According to LDA, NaBrCl2 in P63/mmc has a cell volume V (8 atoms) of 223.6 Å³ and a volume per atom of 27.95 Å³.

At the SCAN level, HfGeZrTiO8 in I-4 shows a cell volume V (Z = 2) of 252.0 Å³.

At the PBEsol level, Ga2RuCa in #166 shows a cell volume V (hexagonal axes, Z = 3) of 234.8 Å³ and a volume per atom of 19.56 Å³.

According to r2SCAN, Be5CN2 in #186 has a cell volume V (Z = 2) of 109.3 Å³ and a volume per atom of 6.830 Å³.

At the PBEsol level, PtIrMnV in #47 (remark: doubtful) shows a cell volume V of 53.00 Å³ and a number of atoms in the cell of 4.

According to PBE, HfZrO4 in #115 has a cell volume V of 68.31 Å³ and a number of formula units Z of 1.

At the r2SCAN level, Ir2La4S in #12 shows a cell volume V of 429.7 Å³ and a number of atoms in the cell of 14.

At the LDA level, PtW in #51 shows a cell volume V of 59.23 Å³ and a number of atoms in the cell of 4.

According to r2SCAN, CaCrO4 in I41/amd has a cell volume V (24 atoms) of 331.0 Å³.

According to PET-MAD-S 1.6 (machine-learned potential), Mg2Hf2C in #166 has a cell volume V (hexagonal axes) of 297.8 Å³ and a number of formula units Z of 3.

According to revTPSS, L21 GaTiFe2 has a cell volume V of 190.6 Å³ and a number of formula units Z of 4.

According to non-SCC DFTB (tight binding), α-cristobalite SiO2 in #92 has a cell volume V (12 atoms) of 162.2 Å³ and a volume per atom of 13.52 Å³.

According to HSE06, PbO in #139 has a cell volume V (8 atoms) of 233.8 Å³.

At the PET-MAD-S 1.6 (machine-learned potential) level, Cd2RaSb2 in #164 shows a cell volume V of 171.0 Å³ and a number of atoms in the cell of 5.

At the r²SCAN+U level, PtNiCa2O6 in #12 shows a cell volume V (Z = 2) of 228.6 Å³.

According to r²SCAN+U, TiMgO2 in #12 has a cell volume V of 236.6 Å³ and a number of atoms in the cell of 24.

At the r²SCAN+U level, ScFeCaO4 in #11 shows a cell volume V (Z = 4) of 314.2 Å³ and a volume per atom of 11.22 Å³.

At the vdW-DF2 level, KHCl2 in R-3m shows a cell volume V (hexagonal axes, 12 atoms) of 366.8 Å³ and a volume per atom of 30.57 Å³.

At the rVV10 level, CuRh in #221 shows a cell volume V (Z = 1) of 27.10 Å³ and a volume per atom of 13.55 Å³.

According to PBE, WHfO5 in #6 has a cell volume V of 98.27 Å³, a number of formula units Z of 1 and a volume per atom of 14.04 Å³.

At the r2SCAN level, MnCsO4 in #141 shows a cell volume V (24 atoms) of 459.1 Å³.

At the r2SCAN level, GdRhC6 in P6/mmm shows a cell volume V (Z = 2) of 186.6 Å³ and a volume per atom of 11.66 Å³.

According to PBEsol, Sc5Sb2P2Se in #12 has a cell volume V of 419.2 Å³ and a number of formula units Z of 2.

According to r2SCAN, PbCl2 in #136 has a cell volume V (6 atoms) of 201.5 Å³.